Calculated properties

TaNbN2 (P-6m2) | rSCAN | cell volume V (8 atoms) 86.41 Å³ | volume per atom 10.80 Å³
Cd2Zn4S3Te2Se (Cm) | DFT (PBE) | cell volume V (24 atoms) 614.9 Å³